Calculations on Y2GaSi3 (space group Imm2) with r²SCAN yield an elastic constant (C44) of 38.3 GPa, an elastic constant (C55) of 48.9 GPa and an elastic constant (C66) of 44.7 GPa. With r²SCAN, we obtain for Pd3CuS (space group P21) an absorption of a small sphere in water (400 to 700 nm) of 20 μm²/μm³ and an absorption of a small sphere in water (700 to 1350 nm) of 4.6 μm²/μm³. Calculations on FeTh2Se5 (space group C2/c) (at 300 K) with r²SCAN yield a median free path (heat carriers) of 19 nm, a median speed (heat carriers) of 1.9 km/s and a median lifetime (heat carriers) of 8.6 ps. With r2SCAN+U, we obtain for BiFeSbO6 (space group P-3) a rms displacement along one axis at 298 K (Bi) of 0.067 Å, a rms displacement along one axis at 298 K (Fe) of 0.068 Å, a rms displacement along one axis at 298 K (Sb) of 0.057 Å and a rms displacement along one axis at 298 K (O) of 0.079 Å.